crystal	symmetry	theory	remark	result
CsZr2(PO4)3	R-3c	DFT-r2SCAN	-	volume of the conventional unit cell (hexagonal axes) 1615 Å³; number of atoms in the cell 108
MgSn2S3	No. 62	DFT-HSE06	-	volume of the conventional unit cell 627.4 Å³; number of atoms in the cell 24; volume per atom 26.14 Å³
GaAl4As5	No. 8	GFN1-xTB (tight binding)	-	volume of the conventional unit cell (20 atoms) 442.8 Å³
ZnGa2SiN4	No. 25	optPBE-vdW	-	volume of the conventional unit cell (8 atoms) 90.60 Å³; volume per atom 11.32 Å³
Na2HOCl	No. 11	DFT-r2SCAN	-	volume of the conventional unit cell 150.6 Å³; number of formula units Z 2; volume per atom 15.06 Å³
KCdCl3	No. 221	DFT-PBEsol	-	volume of the conventional unit cell 137.2 Å³; number of atoms in the cell 5
Cd3IrAu2	No. 123	rMS-RPBEl	doubtful: it relaxed to a cell whose proportions differ from the given one's by over 8%	volume of the conventional unit cell 106.9 Å³; number of atoms in the cell 6
Rb3Cl2Br	No. 164	DFT-PBEsol	-	volume of the conventional unit cell (Z = 1) 219.9 Å³
NaAg2TlSe2	P-3m1	SevenNet-0 (machine-learned potential)	-	volume of the conventional unit cell 154.2 Å³; number of atoms in the cell 6
post-perovskite MgGeO3	Cmcm	DFT-HSE06	-	volume of the conventional unit cell (20 atoms) 181.1 Å³
K5Ag3F12	P-1	DFT-r2SCAN	-	volume of the conventional unit cell (Z = 1) 331.0 Å³
BaNi2As2	No. 12	optB88-vdW	-	volume of the conventional unit cell (Z = 2) 206.5 Å³